Simulation summary

Formula & Space group & Functional & Result \\
\hline
Heusler Pd$_2$TiIn & - & optB88-vdW & unit cell volume (16 atoms) 267.4 Å³ \\
rock salt KBr & No. 225 & PBE & unit cell volume (Z = 4) 301.3 Å³ \\